Computed values

DFT (r2SCAN) predicts that In4Rh2Y3 (P-6) has an elastic stiffness constant C11 of 135 GPa, an elastic stiffness constant C12 of 58.9 GPa, an elastic stiffness constant C13 of 76.4 GPa, an elastic stiffness constant C33 of 106 GPa and an elastic stiffness constant C44 of 57.1 GPa.
DFT (r2SCAN) gives Al3Co (C2/m) an elastic stiffness constant C11 of 243 GPa, an elastic stiffness constant C12 of 73.8 GPa, an elastic stiffness constant C13 of 67.5 GPa, an elastic stiffness constant C22 of 268 GPa, an elastic stiffness constant C23 of 65.1 GPa and an elastic stiffness constant C33 of 261 GPa.